First-principles data

compound & symmetry & case & theory & resistivity times mean free path, ρλ (along c) [10⁻¹⁶ Ω m²] \\
\hline
YAu₅ & P6/mmm, #191 & - & DFT (r2SCAN) & 8.526 \\
BaPdSn & P63/mmc & on the lattice of BaCuSn & DFT-PBEsol & 25.59 \\